BaAgGaF<sub>6</sub> [P312] was studied in r2SCAN, where its band gap pressure coefficient equals 1.1 meV/GPa, its computed derivative of the band gap with respect to ln V equals -0.06 eV, its computed dE_g^dir/d ln V equals -0.21 eV and its bulk modulus equals 52.2 GPa.

A Mg vacancy (VMg) in MgZrN<sub>2</sub> [R-3m] was studied in r²SCAN with HSE06 band edges (remark: further charges may be stable), where its (+4/-2) defect level above the top of the valence band equals 0.54 eV and its (+4/-2) defect level below the bottom of the conduction band equals 1.50 eV.

Within r²SCAN with spin–orbit coupling, SnS [P3m1] is found to have a valence-band spin-splitting energy of 6 meV, a valence-band linear Rashba/Dresselhaus spin-splitting coefficient of 0.06 eV Å and a spin splitting of the conduction band of 160 meV.

a Sr<sub>3</sub>Nb gate electrode on Al<sub>2</sub>O<sub>3</sub> was studied in r²SCAN with HSE06 band edges (remark: a learned potential made the glass; doubtful), where its φ<sub>Bp</sub> equals 5.08 eV.

Cs10CaSn12 [I-43m] was studied in r2SCAN, where its band gap pressure coefficient equals 78.2 meV/GPa, its computed derivative of the band gap with respect to ln V equals -1.23 eV, its computed dE_g^dir/d ln V equals -1.44 eV and its bulk modulus equals 15.7 GPa.

Within r2SCAN, a (100) slab of FePd<sub>5</sub> [Cmmm] is found to have a surface energy of 1.80 J/m2.

Within HSE06, In2Ga2GeO5N2 [P63mc] is found to have a computed bandgap of 2.54 eV.

Within r2SCAN, HfRu2IrB [P4/mmm] is found to have a nearest-neighbour bond length d(Ir–B) of 2.04 Å, a nearest-neighbour bond length d(Ru–B) of 2.06 Å and a nearest-neighbour bond length d(Hf–Ru) of 2.89 Å.

Within r²SCAN+rVV10 with HSE06 band edges, a film of tetragonal TiAl<sub>3</sub>(112) on rhombohedral Sr<sub>2</sub>NI(10-14) (remark: this method failed a lab check: a barrier's change between two metals on one substrate) is found to have a φ<sub>Bn</sub> of 1.07 eV and a φ<sub>Bp</sub> of 1.73 eV.

Within r2SCAN, Tl<sub>3</sub>VO<sub>4</sub> [Imm2] is found to have a Kurtz–Perry effective second-harmonic generation coefficient d<sub>KP</sub> of 3.22 pm/V, a maximum second-order NLO coefficient d for co-polarized fundamental and SH waves of 5.46 pm/V and a Miller δ of 0.044 pm/V.

Within r2SCAN, Ti<sub>0.6</sub>Ca<sub>0.4</sub>O<sub>1.16</sub>N<sub>0.29</sub> on a GaN substrate (remark: a learned potential made the glass) is found to have a gate dielectric density of 3.288 g/cc and an optical dielectric constant of the insulator of 4.415.

rutile-type RuO<sub>2</sub> was studied in HSE06, where its largest unsigned sphere-projected magnetic moment among ruthenium sites equals 1.07 μ_B.

Within r²SCAN+rVV10, AgCuIn2Te4 [I-4] is found to have an elastic stiffness C11 of 62.0 GPa, an elastic stiffness C12 of 41.3 GPa, an elastic stiffness C13 of 41.3 GPa, an elastic stiffness C33 of 62.7 GPa, an elastic stiffness C44 of 23.6 GPa and an elastic stiffness C66 of 24.5 GPa.

Within r2SCAN, Na<sub>2</sub>Ti(PO<sub>4</sub>)<sub>2</sub> [P-3] is found to have a nearest-neighbour bond length d(P–O) of 1.50 Å, a nearest-neighbour bond length d(Ti–O) of 1.95 Å and a nearest-neighbour bond length d(Na–O) of 2.22 Å.

Within HISS, a (10-10) slab of Y<sub>3</sub>Rh<sub>2</sub>NiIn<sub>3</sub> [P-62m] (6.4 Å thick layer) is found to have a DOS near E<sub>F</sub> (about ±0.2 eV) of 0.461 states/eV per atom.

Within r²SCAN+rVV10 shifted to the HSE06 gap, Sr2CdCl6 [P21/c] is found to have an energy at which direct absorption first reaches 1 per micrometre of 5.98 eV, a computed offset of the absorption onset above the band gap of 0.24 eV, an energy at which direct absorption first reaches 10 per micrometre of 6.41 eV, a direct absorption coefficient at 589 nm of 0.00 per μm and a theoretical maximum power conversion efficiency of a 0.5 μm thick solar cell from direct absorption of 0.0 %.